Calculated properties

With r2SCAN, we obtain for In$_{5}$Pd$_{2}$Hf$_{4}$ (space group P2/m, monoclinic) an average net Bader charge per Hf atom of 1.37 e, an average net Bader charge per Pd atom of -1.46 e and an average net Bader charge per In atom of -0.51 e.